formula  space group  method  wavenumber of the highest-lying longitudinal polar phonon [cm-1]
triclinic BaSiB$_2$Se$_6$  P1, No. 1  r²SCAN  630
hexagonal elpasolite Cs$_2$NaAlF$_6$  R$\bar{3}$m, No. 166  r²SCAN  636
MgPSeS2  C2/m  r2SCAN and r2SCAN+rVV10  593
tetragonal BeCdSi$_2$P$_4$  I$\bar{4}$, No. 82  r²SCAN  544
MgCd2ZnTe4  I-4  r2SCAN and r2SCAN+rVV10  273
tetragonal barium triselenide  P$\bar{4}$2$_1$m, No. 113  r2SCAN and r2SCAN+rVV10  254
rhombohedral BiZn$_2$ScO$_6$  R3, No. 146  r²SCAN  653
orthorhombic Ni$_2$O(BO$_3$)  Pnma, No. 62  r2SCAN+U and HSE06  1383
tetragonal BaSiAs$_2$  I$\bar{4}$2d, No. 122  r2SCAN and r2SCAN+rVV10  408
orthorhombic Sr$_3$BCNCl$_2$  Pnma, No. 62  r²SCAN  1593